Computed values

According to HSE06, HoFe3B2 (P6/mmm) (remark: other calculations of this phase find no net moment) has a total magnetic moment of 10.17 μB/formula unit.
At the PW91 level, NaScMn2O6 (I-42m) (remark: not the ground state) shows a total magnetic moment of 6.0 μB/formula unit.
At the r2SCAN level, Rb3Cr5O9 (P31m) (remark: another spin order may be lower) shows a total magnetic moment of 14.99 μB/formula unit.
According to HSE06, Fe3Se (Cmcm) (remark: another spin order may be lower) has a total magnetic moment of 9.72 μB/formula unit.
At the r2SCAN level, KSi3As3 (Pbam) shows a total magnetic moment of 0.00 μB/formula unit.
According to HSE06, AcCuMgSe3 (Cmcm) has a total magnetic moment of 0.00 μB/formula unit.
At the r2SCAN level, ScHf2B6 (P63/mmc) shows a total magnetic moment of 0.00 μB/formula unit.
At the r2SCAN level, Zr3CuN (Cmcm) shows a total magnetic moment of 0.00 μB/formula unit.
According to r2SCAN, Ti15NbN16 (Im-3m) has a total magnetic moment of 0.00 μB/formula unit.
According to r2SCAN, Li2ZnO2 (R-3m) has a total magnetic moment of 0.00 μB/formula unit.
At the mTASK level, zircon-type TmVO4 (remark: other calculations of this phase find no net moment) shows a total magnetic moment of 2.00 μB/formula unit.
According to r2SCAN, Be2GeON2 (P63mc) has a total magnetic moment of 0.00 μB/formula unit.
According to r2SCAN+U, TiW2O6 (P21/c) has a total magnetic moment of 0.00 μB/formula unit.
At the r2SCAN level, GaTi4N3 (P63/mmc) shows a total magnetic moment of 0.00 μB/formula unit.
According to r2SCAN, Ca6Cu2Sn7 (C2/m) has a total magnetic moment of 0.00 μB/formula unit.
According to r2SCAN, NiAs3O9 (Cc) (remark: another spin order may be lower) has a total magnetic moment of 1.00 μB/formula unit.
According to r2SCAN, Sr23Si8TeO40 (P2) has a total magnetic moment of 0.00 μB/formula unit.
At the PBE level, Fe2Ni3Cd3Ga2 (Cmcm) shows a total magnetic moment of 0.00 μB/formula unit.
At the BLYP level, Ti2FeIr2PdZnGa (I212121) shows a total magnetic moment of 0.32 μB/formula unit.
At the r2SCAN level, Sc3BiSb2 (Immm) shows a total magnetic moment of 0.00 μB/formula unit.
According to r2SCAN, Mn3B2N (Cmmm) has a total magnetic moment of 0.00 μB/formula unit.
According to r2SCAN, AgGaSi2As4 (I-42m) has a total magnetic moment of 0.00 μB/formula unit.
According to r2SCAN, Pb4ScNb3O13 (R3m) has a total magnetic moment of 0.00 μB/formula unit.
According to r2SCAN, CrTiNbO6 (P-421m) (remark: the magnetic order is undecided) has a total magnetic moment of 3.00 μB/formula unit.